Computed values

InZr2SiN5 (P21/c) was studied in r2SCAN, where its unit cell volume equals 441.4 Å³ and its number of formula units Z equals 4.

hafnium titanate (P-4m2) was studied in PBE, where its volume of the conventional unit cell equals 64.71 Å³, its number of atoms in the cell equals 6 and its volume per atom equals 10.78 Å³.